First-principles data

cadmium zinc oxide (CdZnO2) in P2_1; r2SCAN meta-GGA; electron effective mass 0.13 m0